DFT results

crystal  space group  theory  remark  result
Rb₂B₄O₅(OH)₄·H₂O  P1̄, #2  r²SCAN shifted to the HSE06 gap  -  direct absorption edge (α = 1 μm⁻¹) 7.42 eV; theoretical optical absorption onset relative to E_g 0.47 eV; direct absorption edge (α = 10 μm⁻¹) 9.01 eV; 589 nm absorption coefficient due to k-conserving transitions 0.00 per μm; ideal solar cell efficiency η (thickness L = 0.5 μm, direct absorption) 0.0 %
YMgCo₄  F4̄3m, #216  r2SCAN meta-GGA  -  average Y Bader charge 1.48 e; average Mg Bader charge 1.54 e; average Co Bader charge -0.75 e
Ni₄PtAl₃  P4/mmm, #123  MS-B86bl  -  theoretical E_gap 0.0 eV
hafnium digermanide(0 2 1) surface  Cmcm, #63  r2SCAN meta-GGA  on (021), O next to Hf, H to Ge  energy barrier for H₂O dissociation from the molecularly adsorbed state (r²SCAN) 0.40 eV; transition-state energy E_TS for dissociative adsorption of H₂O (r²SCAN) -0.251 eV